We ran r²SCAN on tetragonal Sr3Cu2Fe2O5Se2 (#139) and found that its mean Bader basin volume V_Bader of Sr is 16.4 Å^3, its mean Bader basin volume V_Bader of Cu is 13.3 Å^3, its mean Bader basin volume V_Bader of Fe is 8.4 Å^3, its mean Bader basin volume V_Bader of O is 13.1 Å^3 and its mean Bader basin volume V_Bader of Se is 26.2 Å^3. We ran r2SCAN+U+rVV10 on trigonal RbInVBr6 (#163) and found that its mean Bader basin volume V_Bader of Rb is 29.3 Å^3, its mean Bader basin volume V_Bader of In is 15.3 Å^3, its mean Bader basin volume V_Bader of V is 12.2 Å^3 and its mean Bader basin volume V_Bader of Br is 38.3 Å^3. We ran r2SCAN+rVV10 on CsHg2Cl4 (P-1) and found that its mean Bader basin volume V_Bader of Cs is 38.5 Å^3, its mean Bader basin volume V_Bader of Hg is 25.6 Å^3 and its mean Bader basin volume V_Bader of Cl is 30.6 Å^3. When LiCdZn2F8 (C2/m) is calculated with r²SCAN, the mean Bader basin volume V_Bader of Li is 3.1 Å^3, the mean Bader basin volume V_Bader of Cd is 13.5 Å^3, the mean Bader basin volume V_Bader of Zn is 8.2 Å^3 and the mean Bader basin volume V_Bader of F is 13.8 Å^3.